Computed values

With r²SCAN, we obtain for ZnAtO3(OH) [Cc] a formation energy relative to the convex hull of 56 meV/atom, a theoretical density of 5.69 g/cm3 and a formation enthalpy with spin-orbit coupling of -0.743 eV atom⁻¹. Calculations on ordered Rb3.5Na0.5ZnO3 [No. 2] with r²SCAN yield a band gap pressure coefficient of 121 meV/GPa, a calculated volume deformation potential of the band gap aV of -3.63 eV, a calculated slope of the minimum direct gap vs. ln(V/V0) of -3.89 eV and a bulk modulus −V(∂P/∂V) of 29.9 GPa. With r²SCAN, we obtain for ordered MgIn0.5Al0.5 [No. 166] a volume-normalized absorption cross section of a small nanosphere in water (400–700 nm) of 5.9 μm²/μm³ and a volume-normalized absorption cross section of a small nanosphere in water (700–1350 nm) of 1.9 μm²/μm³. Calculations on SnSmCsS3 [No. 11] with r2SCAN+rVV10 (remark: 4f levels left out) yield a formation energy relative to the convex hull of 25 meV/atom, a theoretical density of 4.28 g/cm3 and a formation enthalpy with spin-orbit coupling of -1.582 eV atom⁻¹.